Computed values

Q: What does DFT-PBEsol give for rhombohedral ordered IrSbTe0.25S0.75 (R3)?
A: The unit cell volume (hexagonal axes) is 692.3 Å³ and the number of atoms in the cell is 36.

Task: estimate the DFT-r2SCAN result for RuRh3 (Pmmm).
Answer: unit cell volume (Z = 1) 54.84 Å³

Task: estimate the r2SCAN+U+rVV10 result for monoclinic FeTe2O5Cl (P2_1/c).
Answer: cell volume V 1151 Å³ and number of atoms in the cell 72

Q: What does DFT-r2SCAN give for tetragonal AlCo2Nb2 (P4/mbm)?
A: The cell volume V is 145.1 Å³ and the number of formula units Z is 2.

Q: What does DFT-r2SCAN give for Y2NiN2 (I4/mmm)?
A: The cell volume V is 142.7 Å³ and the number of atoms in the cell is 10.

Q: What does DFT-r2SCAN give for Ag2CdSiSe4 (I-42m)?
A: The conventional cell volume is 411.0 Å³ and the number of atoms in the cell is 16.

Task: estimate the SevenNet-0 (machine-learned potential) result for triclinic ordered Mo0.5W0.5Rh2 (P-1).
Answer: cell volume (12 atoms) 176.0 Å³ and volume per atom 14.67 Å³

Task: estimate the DFT-r2SCAN result for Pr2Co2B2Br (I4/mmm).
Answer: unit cell volume (Z = 2) 240.2 Å³

Q: What does DFT (LDA) give for orthorhombic GeTiO3 (Amm2)?
A: The unit cell volume (Z = 2) is 116.0 Å³.

Q: What does DFT-r2SCAN give for monoclinic Sn2Cu3Pd4 (C2/m)?
A: The unit cell volume (18 atoms) is 269.6 Å³ and the volume per atom is 14.98 Å³.

Q: What does DFT-r2SCAN give for PaRuB2 (Pnma)?
A: The unit cell volume is 202.2 Å³ and the number of atoms in the cell is 16.

Q: What does DFT-PBEsol give for NiRhAl2 (I-4m2)?
A: The cell volume (Z = 2) is 102.1 Å³.